Calculated properties

With r2SCAN+rVV10, we obtain for Ni4Ga3Sb (R3) a unit cell volume (hexagonal axes) of 315.8 Å³ and a number of formula units Z of 3. Calculations on TaTi2C3 (P4/nmm, #129) with r2SCAN meta-GGA yield a unit cell volume (Z = 2) of 126.2 Å³. With MACE-MPA-0 (machine-learned potential), we obtain for PZT 50/50 (Pmm2, #25) (remark: doubtful: it relaxed to a cell whose proportions differ from the given one's by over 8%) a unit cell volume (10 atoms) of 147.3 Å³. Calculations on HgW2Se4 (P-3m1, #164) with r2SCAN+rVV10 yield a unit cell volume (7 atoms) of 152.5 Å³. With GGA-PBE, we obtain for KPt2Te2 (I4/mmm, #139) a unit cell volume of 268.4 Å³ and a number of atoms in the cell of 10. With r2SCAN meta-GGA, we obtain for nickel orthotellurate (R-3, #148) a unit cell volume (hexagonal axes) of 619.2 Å³ and a number of formula units Z of 6. Calculations on BaAl2Po4 (P4/nbm, #125) with r2SCAN+rVV10 yield a unit cell volume of 524.9 Å³ and a number of formula units Z of 2. With GGA-PBEsol, we obtain for glaserite-type Cs3NaMo2O8 a unit cell volume of 280.5 Å³, a number of formula units Z of 1 and a volume per atom of 20.04 Å³. Calculations on CsV2Se2F (P4/mmm) with r2SCAN meta-GGA yield a unit cell volume of 138.4 Å³ and a number of formula units Z of 1. Calculations on Be15ZnSi16As32 (I-4) with r2SCANh yield a unit cell volume of 2429 Å³ and a number of atoms in the cell of 128. Calculations on PbGd15O24 (P1, #1) with r2SCAN meta-GGA yield a unit cell volume (80 atoms) of 1264 Å³. Calculations on LaCd2SnGe (I4mm) with DFT-LDA yield a unit cell volume of 236.8 Å³, a number of atoms in the cell of 10 and a volume per atom of 23.68 Å³. Calculations on rubidium fluoride (Amm2, #38) with r2SCAN+rVV10 yield a unit cell volume of 483.4 Å³ and a number of formula units Z of 12. With SevenNet-0 (machine-learned potential), we obtain for MnCo4Al5 (P4/mmm, #123) a unit cell volume of 119.1 Å³, a number of formula units Z of 1 and a volume per atom of 11.91 Å³. Calculations on TiTaC2 (P4/mmm, #123) with PET-OMAD-S (machine-learned potential) yield a unit cell volume of 41.75 Å³ and a number of formula units Z of 1. Calculations on Be2Si2Bi3Sb (C2, #5) with SevenNet-l3i5 (machine-learned potential) yield a unit cell volume (16 atoms) of 439.4 Å³. With GGA-PBEsol, we obtain for InAlAs2 (Pmn21) a unit cell volume (8 atoms) of 202.7 Å³. With SevenNet-l3i5 (machine-learned potential), we obtain for Zr2O (P42/mnm) a unit cell volume of 97.30 Å³ and a number of atoms in the cell of 6. Calculations on Ga2SeO5 (Immm) with r2SCAN+rVV10 yield a unit cell volume of 179.5 Å³, a number of formula units Z of 2 and a volume per atom of 11.22 Å³. With r2SCAN meta-GGA, we obtain for Na3TaNb2O9 (Amm2) a unit cell volume (Z = 2) of 378.7 Å³ and a volume per atom of 12.62 Å³. With GGA-PBEsol, we obtain for vacancy-ordered double perovskite cesium hexachlorostannate (Fm-3m, #225) a unit cell volume (Z = 4) of 1108 Å³. Calculations on BaMg3Ir (Pm-3m, #221) with r2SCAN meta-GGA yield a unit cell volume of 135.1 Å³ and a number of formula units Z of 1. Calculations on SrCaTi2O6 (I-42m, #121) with r2SCAN meta-GGA yield a unit cell volume of 232.3 Å³, a number of atoms in the cell of 20 and a volume per atom of 11.61 Å³. Calculations on YScMg6 (P4/mmm, #123) with N12 yield a unit cell volume of 185.5 Å³ and a number of formula units Z of 1.